Formula; Symmetry; Functional; Remark; Mixing energy relative to KLaS2 and CsLaS2 in the R-3m structure [meV/atom]
CsK2La3S6; C2/m; B3LYP; doubtful: it includes the strain energy of another functional's geometry; 15.19